- CuGaSeS (space group Pmm2), temperature: 300: Boltzmann equation in the hybrid HSE06 κl,avg (HSE06, T = 300 K) 8.82 W/m·K, min. principal κL (300 K, BTE, HSE06) 7.26 W/m·K, ratio of κL along the most conductive direction to that along the least conductive at 300 K (Boltzmann transport, HSE06) 1.41, phonon ⟨Γ/ω⟩ at 300 K (HSE06, BTE) 2.00 %, HSE06 BTE fraction of phonon thermal conductivity arising from intermode tunneling at 300 K 0.76 %